Compound	Space group	Functional	Cell volume (Z = 2) [Å³]
BaPt$_{2}$GeBi	No. 11	PET-OMAD-S (machine-learned potential)	228.2